crystal & symmetry & functional & remark & result \\
\hline
breithauptite (nickel monoantimonide) & #194 & DFT-r2SCAN & - & cell volume V (Z = 2) 68.47 Å³; volume per atom 17.12 Å³ \\
Li4MnCrO6 & C2 & r²SCAN+U & - & cell volume V (Z = 2) 199.2 Å³; volume per atom 8.300 Å³ \\
potassium hexafluoroyttrate & #14 & DFT-r2SCAN & - & cell volume V (20 atoms) 369.4 Å³ \\
Ag$_{5}$Te$_{4}$Y & #2 & r²SCAN+rVV10 & - & cell volume V (20 atoms) 526.4 Å³ \\
Cu2AuCl3 & P-3m1 & DFT-PBEsol & - & cell volume V (Z = 1) 101.9 Å³ \\
Ba$_{2}$MnS$_{3}$ & #62 & DFT-r2SCAN & - & cell volume V 656.2 Å³; number of atoms in the cell 24 \\
LaCrO3 & Pnma & DFT-PBE & not the ground state & cell volume V 240.8 Å³; number of formula units Z 4 \\
Swarts reagent & #40 & BEEF-vdW & - & cell volume V 300.0 Å³; number of atoms in the cell 16 \\
Cu$_{3}$S$_{2}$Se$_{2}$Ta & #35 & DFT-r2SCAN & - & cell volume V 346.6 Å³; number of atoms in the cell 16 \\
N$_{2}$ScTa & #194 & DFT-HSE06 & - & cell volume V (Z = 2) 84.96 Å³ \\
C$_{10}$H$_{4}$N$_{2}$S$_{2}$ & #14 & r²SCAN+D4 & - & cell volume V (Z = 2) 442.4 Å³ \\
Cs$_{2}$H$_{5}$Ir & #123 & DFT-r2SCAN & - & cell volume V (8 atoms) 160.5 Å³; volume per atom 20.06 Å³ \\